Computed values

DFT (r2SCAN) gives IrAg2Ga8 [C2/m] a states at the Fermi level of 0.24 per eV per atom.

r²SCAN, with independent particles predicts that NaCaLa6Al12Th8Si12O20 [R-3m] has a film's extinction coefficient k at 365 nm of 1.88 and a film's refractive index n at 365 nm of 2.79.

DFT (r2SCAN) gives AgNiS4 [P2/c] a plasma frequency of 2.28 eV, a rms Fermi velocity of 2.28 ×10⁵ m/s, a resistivity times mean free path of 24.2 ×10⁻¹⁶ Ω m², a lowest plasma frequency of 1.64 eV, a highest plasma frequency of 2.79 eV and a resistivity times mean free path along best axis of 17.6 ×10⁻¹⁶ Ω m².

r²SCAN+rVV10 predicts that SiO2(001) [P41212] grown on orthorhombic P2O5(100), fit 2 has a shortest distance across of 1.56 Å.

r²SCAN+U predicts that Sr3Mn2RhO9 [P-3m1] has a field gradient Vzz (Mn) of -0.05 ×10²¹ V/m², a field gradient's asymmetry (Mn) of 0.00, a quadrupole coupling size (Mn) of 0.373 MHz, a highest NQR line (Mn) of 0.112 MHz, a field gradient Vzz (Rh) of 0.94 ×10²¹ V/m² and a field gradient's asymmetry (Rh) of 0.00.

DFT (PBEsol) gives CrCoF6 [R-3] a lowest optical phonon at the zone centre (negative if imaginary) of 127.6 cm⁻¹.

hybrid DFT (HSE06) predicts that Pt3Te2 [R32] has a lowest optical phonon at the zone centre (negative if imaginary) of 100.2 cm⁻¹.

r²SCAN + SOC predicts that CsRb2Pb2F7 [C2/m] has a valence spin splitting of 0.00 meV, a valence spin splitting coefficient α of 0.00 eV Å, a conduction spin splitting of 0.00 meV and a conduction spin splitting coefficient α of 0.00 eV Å.

r²SCAN+U predicts that Tm2Mn2O7 [Fd-3m] (remark: 4f levels left out) has an energy above hull of 0.0 meV/atom, a density of 7.87 g/cm³ and a net moment without 4f moments of 6 μB per formula unit.

DFT (PBEsol) predicts that GaAl4P5 [I-4] has a volume of 20.4 Å³/atom.

DFT (r2SCAN) gives LiGaSeS [Cc] a volume of 21.6 Å³/atom.

DFT (r2SCAN) gives RbNaYF5 [C2/c] an energy above hull of 74 meV/atom, a cohesive energy of 4.96 eV/atom and a density of 3.11 g/cm³.